{"compound": "U(C2O4)2·2H2O", "space_group": "#15", "method": "r2SCAN+rVV10", "interlayer d-spacing of the bulk [Å]": 4.99, "shortest interlayer contact [Å]": 1.83}